First-principles data

## orthorhombic VOF (space group Pca2₁)
r²SCAN+rVV10 results
density: 4.48 g/cm³
energy above competing phases: 22 meV/atom
cohesive energy: 5.87 eV/atom
experiment: VOF (rutile, P42/mnm): density 4.46 g/cm³ (directly observed density)

## alpha-NaCoO₂
LDA results
mean electron effective mass: 1.05 m_e

## monoclinic NaClO₂ (space group C2/c)
r2SCAN results
electronic permittivity: 2.61

## tetragonal LaIrGe (space group I4₁md), element: Ge
a learned potential, harmonic, on a structure that the potential relaxed and DFT didn't results
lowest optical phonon at Γ (negative if imaginary) by a learned potential: 42 cm⁻¹
highest phonon at Γ without the LO shift by a learned potential: 249 cm⁻¹
lowest phonon among the waves that double the cell (negative if imaginary) by a learned potential: 27 cm⁻¹
most imaginary phonon (negative, or 0 if there is none) by a learned potential: 0 cm⁻¹
top of the phonon spectrum by a learned potential: 250 cm⁻¹
mean phonon frequency by a learned potential: 123 cm⁻¹